First-principles data

MS2 predicts that Ag2 Ga1 S1 Sc1 Se3 [P1] (remark: doubtful: it includes the strain energy of another functional's geometry) has an energy of mixing from Ag2Ga2SSe3 and Ag2Sc2SSe3 in the C2 structure of 6.702 meV/atom.